Calculated properties

| crystal | space group | functional | result |
|---|---|---|---|
| monoclinic Cu₂Pa₄O₁₁ | C2/c | r²SCAN+U | unit cell volume 1085 Å³; number of formula units Z 4 |
| rhombohedral RbScTe₂ | R-3m | r²SCAN+rVV10 | unit cell volume (hexagonal axes, 12 atoms) 403.3 Å³; volume per atom 33.61 Å³ |
| cubic Ir₄N | Pm-3m | MACE-MPA-0 (machine-learned potential) | unit cell volume (5 atoms) 63.82 Å³; volume per atom 12.76 Å³ |
| LiNbO3-type MgSnO₃ | - | HSE06 | unit cell volume (hexagonal axes) 332.5 Å³; number of atoms in the cell 30; volume per atom 11.08 Å³ |
| monoclinic In₄PO₄Cl | C2/m | LDA | unit cell volume (Z = 2) 349.1 Å³ |
| hexagonal CsScTe₂ | P6₃/mmc | r²SCAN+rVV10 | unit cell volume 283.8 Å³; number of atoms in the cell 8; volume per atom 35.48 Å³ |
| Sr2AgZnN | P21/m | r2SCAN | unit cell volume 240.1 Å³; number of formula units Z 2 |
| trigonal CrWCN | P3m1 | MACE-MPA-0 (machine-learned potential) | unit cell volume (4 atoms) 37.00 Å³ |
| hexagonal Ti₂RuNiAl₂ | P-6m2 | LDA | unit cell volume (6 atoms) 81.91 Å³ |
| tetragonal Sr₂SnTiO₆ | I4/m | SevenNet-l3i5 (machine-learned potential) | unit cell volume 259.8 Å³; number of atoms in the cell 20 |
| orthorhombic CoCu₂Al | Pmmm | r2SCAN | unit cell volume (Z = 1) 45.89 Å³; volume per atom 11.47 Å³ |
| cubic HgCd₃Se₄ | P-43m | PET-OMat-S (machine-learned potential) | unit cell volume 241.1 Å³; number of atoms in the cell 8; volume per atom 30.13 Å³ |
| trigonal Ce₂ZrS₆ | P-3m1 | LDA | unit cell volume (9 atoms) 189.6 Å³ |
| hexagonal Sc₃O | P6₃22 | PBEsol | unit cell volume 138.2 Å³; number of atoms in the cell 8; volume per atom 17.27 Å³ |
| triclinic Rb₅Fe₃Cl₁₂ | P1 | r²SCAN+U+rVV10 | unit cell volume 588.0 Å³; number of formula units Z 1 |
| monoclinic LiMnO₃ | C2/m | HSE06 | unit cell volume 201.0 Å³; number of formula units Z 4 |
| cubic Li₂MoSe₄ | Fd-3m | vdW-DF-C09 | unit cell volume 1286 Å³; number of formula units Z 8 |
| tetragonal RbPb₂Br₅ | I4/mcm | r²SCAN+rVV10 | unit cell volume 1015 Å³; number of atoms in the cell 32 |
| orthorhombic Li₂SrBr₄ | Imma | r2SCAN | unit cell volume (Z = 4) 819.8 Å³; volume per atom 29.28 Å³ |
| tetragonal Cu₂CdGeS₄ | I-42m | HSE06 | unit cell volume 321.7 Å³; number of atoms in the cell 16; volume per atom 20.10 Å³ |
| monoclinic CuGeO₃ | P2₁/c | r2SCAN | unit cell volume 204.2 Å³; number of atoms in the cell 20 |
| Ca4BiTe2Br | I4/mmm | optB88-vdW | unit cell volume (Z = 2) 510.4 Å³ |
| Pt3Ag2 | P-3m1 | r²SCAN+SOC | unit cell volume 79.49 Å³; number of atoms in the cell 5 |
| trigonal CoNiAs₂ | P-3m1 | PBEsol | unit cell volume (4 atoms) 55.04 Å³ |
| trigonal W₄Mo₃As₁₄Te₁₄ | P3 | optB86b-vdW | unit cell volume 943.9 Å³; number of formula units Z 1; volume per atom 26.97 Å³ |
| tetragonal Cu₂BeSnTe₄ | I-4 | r²SCAN+rVV10 | unit cell volume 426.4 Å³; number of formula units Z 2; volume per atom 26.65 Å³ |
| tetragonal BeGeAs₂ | I-42d | r2SCAN | unit cell volume (Z = 4) 316.3 Å³ |
| Nb3Ga2 | P4/mbm | r²SCAN+rVV10 | unit cell volume 166.1 Å³; number of atoms in the cell 10; volume per atom 16.61 Å³ |
| orthorhombic MoRu₄Al₃ | Cmmm | PBEsol | unit cell volume 432.3 Å³; number of atoms in the cell 32 |
| rhombohedral Sn₂SSe | R-3m | PBE | unit cell volume (hexagonal axes, 12 atoms) 316.7 Å³ |
| rhombohedral NaUO₄ | R-3m | MS-PBEl | unit cell volume (hexagonal axes) 248.9 Å³; number of formula units Z 3; volume per atom 13.83 Å³ |
| trigonal Li₂Ba₄Hf₅Ta₆O₂₃ | P-3m1 | r2SCAN | unit cell volume 526.0 Å³; number of atoms in the cell 40 |